* Bi2CuSbO6 in P21/c, N on O's site, site 4e at 0.36 0.05 0.23: r2SCAN with HSE06 band edges (remark: further charges may be stable) unpaired-spin count for q = 0 1, unpaired-spin count for q = -1 0.00